First-principles data

At the r²SCAN+rVV10 level, Cs3LaNp2Te6 (space group C2/m) shows a unit-cell volume of 1001 Å³ and a number of formula units Z of 2. According to r²SCAN+D3(BJ)-ATM, BaPtO3 (space group Cmcm) has a unit-cell volume of 272.7 Å³ and a number of atoms in the cell of 20. According to DFT (r2SCAN), Ba4CoFeN4 (space group P21/m) has a unit-cell volume (Z = 6) of 1347 Å³. At the TM level, HgTe (space group F-43m) shows a unit-cell volume (Z = 4) of 278.1 Å³. According to DFT (r2SCAN), TiTa2B6 (space group P6/mmm) has a unit-cell volume of 80.19 Å³ and a number of formula units Z of 1. According to optB86b-vdW, BiMn2O5 (space group Pbam) has a unit-cell volume (32 atoms) of 368.0 Å³. According to hybrid DFT (HSE06), Cu2ZnIn2Se5 (space group Cm) has a unit-cell volume of 491.0 Å³ and a number of atoms in the cell of 20. According to DFT (LDA), B3N2P (space group P-6m2) has a unit-cell volume of 132.1 Å³ and a number of atoms in the cell of 12. At the DFT (r2SCAN) level, AgCs2AlF6 (space group Fm-3m) shows a unit-cell volume of 655.7 Å³ and a number of formula units Z of 4. According to DFT-PBE, BAsO3 (space group R3) has a unit-cell volume (hexagonal axes) of 235.1 Å³, a number of atoms in the cell of 15 and a volume per atom of 15.67 Å³. At the r²SCAN+D4 level, MgCd2ZnS4 (space group R3m) shows a unit-cell volume (hexagonal axes, 24 atoms) of 550.7 Å³. At the rigid-ion Morse (force field) level, MgSnO3 (space group Pnma) shows a unit-cell volume of 221.1 Å³, a number of atoms in the cell of 20 and a volume per atom of 11.06 Å³. According to DFT (r2SCAN), CuVO3 (space group C2/m) has a unit-cell volume of 222.0 Å³ and a number of atoms in the cell of 20. According to DFT-PBEsol, Sc2InAl2N5 (space group C2/m) has a unit-cell volume of 207.6 Å³ and a number of formula units Z of 2. At the DFT (r2SCAN) level, Rb4AuBr3 (space group Cmmm) shows a unit-cell volume of 668.0 Å³ and a number of atoms in the cell of 16. According to PET-OMAD-S (machine-learned potential), CuSiP2 (space group I-42d) has a unit-cell volume (Z = 4) of 279.3 Å³. At the DFT (r2SCAN) level, Ca2In2O5 (space group Ima2) shows a unit-cell volume of 510.0 Å³ and a number of formula units Z of 4. According to r²SCAN+rVV10, Tl4Ta2S11 (space group P-1) has a unit-cell volume of 865.3 Å³ and a number of formula units Z of 2. At the DFT (r2SCAN) level, CsTaTeO6 (space group P312) shows a unit-cell volume of 164.7 Å³ and a number of atoms in the cell of 9. At the DFT (r2SCAN) level, CaB2O4 (space group P21/c) shows a unit-cell volume (56 atoms) of 502.3 Å³. According to PET-OMat-S (machine-learned potential), Cs4Mg2SnSi (space group Amm2) has a unit-cell volume of 733.6 Å³, a number of formula units Z of 2 and a volume per atom of 45.85 Å³. At the DFT (r2SCAN) level, LaPt3Be2 (space group P6/mmm) shows a unit-cell volume of 93.84 Å³, a number of atoms in the cell of 6 and a volume per atom of 15.64 Å³. According to r²SCAN+rVV10, NaSbSe2 (space group P21/c) has a unit-cell volume (16 atoms) of 419.7 Å³. At the r²SCAN+D4 level, AgRh(CO3)2 (space group P-31c) shows a unit-cell volume (Z = 2) of 217.0 Å³. According to r²SCAN+SOC, WMo5N3 (space group P3m1) has a unit-cell volume (9 atoms) of 107.7 Å³. At the DFT (r2SCAN) level, Pt4Pd6LiZn (space group I4/mmm) shows a unit-cell volume (24 atoms) of 347.9 Å³ and a volume per atom of 14.49 Å³. At the DFT (r2SCAN) level, Ni2AlZr2N5 (space group R3m) shows a unit-cell volume (hexagonal axes, 30 atoms) of 347.1 Å³ and a volume per atom of 11.57 Å³. According to BLYP, rock-salt ZnO (space group Fm-3m) has a unit-cell volume (Z = 4) of 83.88 Å³ and a volume per atom of 10.49 Å³. At the PET-OMat-S (machine-learned potential) level, Co2NiPtCu6 (space group Pm) shows a unit-cell volume (10 atoms) of 119.6 Å³ and a volume per atom of 11.96 Å³. According to PET-OMat-S (machine-learned potential), RhNiSi4 (space group R-3m) has a unit-cell volume (hexagonal axes, 18 atoms) of 257.5 Å³. According to AM05, BaLaZn2Ge2 (space group P-3m1) has a unit-cell volume (Z = 1) of 146.5 Å³. According to r²SCAN+rVV10, Rb2Pt3Se4 (space group R-3m) has a unit-cell volume (hexagonal axes) of 771.9 Å³ and a number of atoms in the cell of 27.